[DFT-PBEsol] SnGe [Cm]: min. optical phonon freq. at Γ (imag. as negative) = 25.30 cm^-1
[PET-OMAD-S (machine-learned potential)] SrMo2Si2C [P4/mmm]: min. optical phonon freq. at Γ (imag. as negative) = 145.3 cm^-1
[PET-MAD-S 1.6 (machine-learned potential)] RaAs2O6 [P-31m]: min. optical phonon freq. at Γ (imag. as negative) = 88.30 cm^-1
[PET-OMAD-S (machine-learned potential)] InGaB2N4 [I-42m]: min. optical phonon freq. at Γ (imag. as negative) = 206.3 cm^-1